Calculated properties

Na$_{2}$CdSe$_{2}$ (sodium cadmium selenide) (No. 156) by r2SCAN+rVV10 => energy above the hull (EAH) 32 meV atom⁻¹, cohesive energy 2.84 eV atom⁻¹, mass density 4.28 g/cm³
CsNa$_{2}$TlI$_{4}$ (cesium sodium thallium iodide) (No. 10) by r2SCAN+rVV10 => energy above the hull (EAH) 44 meV atom⁻¹, cohesive energy 2.72 eV atom⁻¹, mass density 4.60 g/cm³, SOC-corrected formation energy -1.292 eV atom⁻¹
FeSc$_{2}$PuO$_{8}$ (iron scandium plutonium oxide) (No. 65) by r2SCAN+U => energy above the hull (EAH) 134 meV atom⁻¹, mass density 5.91 g/cm³
SmScGe$_{2}$O$_{7}$ (No. 5) by r²SCAN (remark: 4f levels left out) => energy above the hull (EAH) 3 meV atom⁻¹, mass density 5.12 g/cm³